DFT results

According to LDA, BiAgOSe in P4/nmm has a frequency of the lowest Γ-point optical mode (negative values denote imaginary frequencies) of 41.48 cm^-1.

According to r²SCAN, CrMgPb2O6 in I4/m has a frequency of the lowest Γ-point optical mode (negative values denote imaginary frequencies) of -75.72 cm^-1.